DFT results

[PET-MAD-S 1.6 (machine-learned potential)] Cs4Br2IClF4 (Amm2): Voigt–Reuss–Hill shear modulus = 7.19 GPa, Young's modulus (Voigt–Reuss–Hill average) = 19.14 GPa, maximum zone-centre vibrational frequency of the computational cell = 329.5 cm⁻¹, excess enthalpy over a mechanical mixture of I4mm Cs2BrClF2 and I4mm Cs2BrIF2 = 4.035 meV atom⁻¹, polycrystalline Poisson's ratio ν (Hill average) = 0.330, polycrystalline P-wave velocity = 2.634 km s⁻¹
[SevenNet-l3i5 (machine-learned potential)] Mo2WTa (Imm2, #44): Voigt–Reuss–Hill shear modulus = 67.95 GPa, Young's modulus (Voigt–Reuss–Hill average) = 188.1 GPa, polycrystalline Poisson's ratio ν (Hill average) = 0.384, polycrystalline P-wave velocity = 5.056 km s⁻¹, transverse sound velocity vt of the polycrystalline aggregate = 2.196 km s⁻¹, θD from elastic constants = 290.7 K
[MACE-MPA-0 (machine-learned potential)] AlCa2Ba (P4/mmm, #123): Voigt–Reuss–Hill shear modulus = 12.49 GPa, Young's modulus (Voigt–Reuss–Hill average) = 30.69 GPa, c11 = 35.79 GPa, c12 = 7.00 GPa, c13 = 13.76 GPa, c33 = 28.99 GPa
[PBEsol] wurtzite beryllium telluride: Voigt–Reuss–Hill shear modulus = 40.51 GPa, Young's modulus (Voigt–Reuss–Hill average) = 99.25 GPa, c11 = 119.0 GPa, c12 = 35.64 GPa, c13 = 23.45 GPa, c33 = 138.5 GPa
[r2SCAN] SrHOCl (C2/m, #12): Voigt–Reuss–Hill shear modulus = 11.59 GPa, Young's modulus (Voigt–Reuss–Hill average) = 31.19 GPa, polycrystalline Poisson's ratio ν (Hill average) = 0.345, polycrystalline P-wave velocity = 3.971 km s⁻¹, transverse sound velocity vt of the polycrystalline aggregate = 1.931 km s⁻¹
[Stillinger-Weber (force field)] ordered Cd0.8Hg0.2Se (I-4m2, #119): Voigt–Reuss–Hill shear modulus = 28.41 GPa, Young's modulus (Voigt–Reuss–Hill average) = 72.34 GPa, c11 = 93.90 GPa, c12 = 27.62 GPa, c13 = 37.91 GPa, c33 = 83.59 GPa
[MACE-MPA-0 (machine-learned potential)] Co3Fe2Mn2 (Cm, #8): Voigt–Reuss–Hill shear modulus = 57.91 GPa, Young's modulus (Voigt–Reuss–Hill average) = 149.9 GPa, polycrystalline Poisson's ratio ν (Hill average) = 0.294, polycrystalline P-wave velocity = 4.897 km s⁻¹, transverse sound velocity vt of the polycrystalline aggregate = 2.645 km s⁻¹, θD from elastic constants = 390.4 K
[EAM (force field)] Fe3CoPtNi (P4mm) (remark: doubtful: it relaxed to a cell whose proportions differ from the given one's by over 8%): Voigt–Reuss–Hill shear modulus = 68.57 GPa, Young's modulus (Voigt–Reuss–Hill average) = 184.0 GPa, c11 = 237.0 GPa, c12 = 183.1 GPa, c13 = 171.8 GPa, c33 = 222.3 GPa